When SrRh2Al3 [#63] is calculated with r2SCAN, the formation energy is -0.82 eV per atom.